First-principles data

Formula; Symmetry; Functional; Remark; Result
Cu₅Ir₃; No. 194; r²SCAN; -; total magnetic moment per formula unit 0.00 μB
Al₂Ga₂GeSb₂Te; No. 16; r²SCAN; -; total spin moment 0.00 μB/formula unit
NbBaSiN; No. 129; r²SCAN; -; net moment per formula unit 0.00 μB
BaIrSn2; Cmcm; rev-vdW-DF2; -; total magnetic moment per formula unit 0.00 μB
Cd4Se3S; Pmn21; r²SCAN; -; total spin moment per formula unit 0.00 μB
InPd₁₄Rh; No. 38; r²SCAN; -; magnetic moment 5.27 μB per formula unit
Gd₃AsO₇; No. 20; PBE+U; -; magnetic moment 0.00 μB per formula unit
Ga2AlAsSe3; P1; r²SCAN; -; magnetic moment 0.00 μB per formula unit
Ni₃W; No. 221; HISS; another spin order may be lower; magnetic moment per formula unit 2.11 μB
MnHoPS; No. 164; r2SCAN+rVV10; 4f moments left out; magnetic moment per formula unit 0.00 μB
Sr₂OCl₂; No. 72; r2SCAN+rVV10; -; total magnetic moment 0.00 μB per formula unit
RhPtF₅; No. 15; r²SCAN; -; magnetic moment 0.00 μB per formula unit
NbCs₂F₆; No. 12; r²SCAN; the magnetic order is undecided; magnetic moment 1.00 μB per formula unit
VCsSe₂; No. 15; v2-sregTM; -; magnetic moment 0.93 μB/formula unit
SnGeS₃; No. 14; rev-vdW-DF2; -; net moment per formula unit 0.00 μB
monoclinic FeAsO4; P21/c; GGA-PBEsol; not the ground state; net moment per formula unit 5.00 μB
TaRbO₂F₂; No. 123; r2SCAN+rVV10; -; net moment per formula unit 0.00 μB
SnAlInO₅; No. 10; r2SCAN+rVV10; -; net moment per formula unit 0.00 μB
Ba7CuAl17Se32; P1; r²SCAN; -; M_tot per f.u. 0.00 Bohr magnetons
Cs3Tl2NpCl9; P-3m1; r2SCAN+U; -; total magnetic moment 0.00 μB per formula unit
cubic perovskite ZnAgF₃; -; r²SCAN; -; total magnetic moment per formula unit 0.00 μB
AuRbS; No. 62; r2SCAN+rVV10; -; magnetic moment 0.00 μB per formula unit
rock-salt GeS; -; r2SCAN+rVV10; -; magnetic moment 0.00 μB per formula unit
Pt₄Os; No. 166; optB86b-vdW; -; magnetic moment 0.00 μB/formula unit
CoMgSi₂O₆; No. 61; r2SCAN+U; -; magnetic moment 0.00 μB per formula unit
K2NiF4-type MnSr₂O₄; -; r2SCAN+U; -; total magnetic moment 0.00 μB per formula unit
Ni₇Sr₁₄O₂₇; No. 71; r²SCAN; the magnetic order is undecided; magnetic moment 3.22 μB per formula unit
C₈H₇CoNO₅; No. 2; r2SCAN+rVV10; -; magnetic moment per formula unit 0.00 μB
ScHf7Os8; I4/mmm; r²SCAN; -; net magnetic moment 0.00 μB per formula unit
SnMoO5; C2/m; r2SCAN+rVV10; -; magnetic moment 0.00 μB per formula unit
AuCrTe₄; No. 10; r²SCAN; not the ground state; total magnetic moment 2.99 μB per formula unit
P₂O₂F₄; No. 2; PBE+D3; -; magnetic moment 0.00 μB/formula unit